Al4 O7 Sn1 [#31], missing O atom, 4b site (0.15, 0.2, 0.66) / DD-RSH-CAM (remark: further charges may be stable) / (2+/0) charge transition level above the VBM: 3.64 eV / (2+/0) charge transition level below the CBM: 2.57 eV
Cu1 Nd1 Rh1 (001) [#62] / r2SCAN / E_vac − EF: 2.90 eV
Mo3 Ta4 [#191], constrained to the Ta4Cr3 lattice / r2SCAN / mean NN distance: 2.560 Å / average nearest-neighbor distance at the 4-coordinate Mo site: 2.433 Å
wurtzite GaN [P63mc], Si on Ga's site next to a vacancy of N / r2SCAN / (2+/+) charge transition level above the VBM: 1.67 eV / (+/0) charge transition level above the VBM: 2.24 eV
Zr4AlC2Bi [P-6m2] / r2SCAN / CIE L*: 76 / a* (CIELAB colour): -2 / CIE 1976 b* coordinate: 10 / chroma C*: 11
O14 Pu3 Rb2 Se2 [#2] / r2SCAN shifted to the HSE06 gap / E_onset (direct absorption, α = 1/μm): 2.83 eV / computed E_onset − Eg: 0.12 eV / E_onset (direct absorption, α = 10/μm): 2.98 eV / direct-transition absorption coefficient α(589 nm): 0.00 per μm / theoretical maximum power conversion efficiency of a 0.5 μm thick solar cell from direct absorption: 6.2 %
In1 N3 Sc2 (001) [#63], t_film = 4.5 Å / r2SCAN / surface EA: 2.38 eV
F2 La2 N1 [#164] / r2SCAN+rVV10 / La 5d projected DOS at the Fermi level (states/eV per La atom): 0.68 / La 4f projected DOS at the Fermi level (states/eV per La atom): 0.13 / N 2p projected DOS at the Fermi level (states/eV per N atom): 0.033 / F 2p projected DOS at the Fermi level (states/eV per F atom): 0.034
Cu2 Ge1 Se3 [#9], conduction-band electrons / r2SCAN+SOC (remark: The undoped crystal's own electrons and holes change the coefficient by 10 μV/K or more up to 10¹⁸ per cm³ at 300 K, up to 10²⁰ at 600 K and up to 10²⁰ at 900 K, and the second set's often at heavier doping and lower temperature too. Those values hang on the gap, and on giving electrons and holes the same relaxation time. r2SCAN usually makes a gap too narrow. HSE06 gives these bands a gap of 0.42 eV) / (PF/τ)_max (300 K, abs(S) ≥ 100 μV/K): 5.3 ×10¹⁰ W/(m K² s)
Au1 In3 O6 [#2], temperature: 600 K / r2SCAN / lattice thermal conductivity along the a axis: 4.0 W m⁻¹ K⁻¹ / κL,b: 4.2 W m⁻¹ K⁻¹ / LTC along the c-axis: 3.1 W m⁻¹ K⁻¹
Ca2CuFeO3Se [P4/nmm] / r2SCAN / slope of Eg versus pressure: 43.3 meV/GPa / computed band gap volume deformation potential: -4.43 eV / computed logarithmic volume derivative of the minimum direct bandgap: -4.40 eV / slope of ln(magnetic moment) vs. ln(volume): 0.17 / modulus of hydrostatic compression: 102 GPa
C3 Hf4 N1 [#221] / r2SCAN / computed fundamental gap including spin–orbit effects: 0.00 eV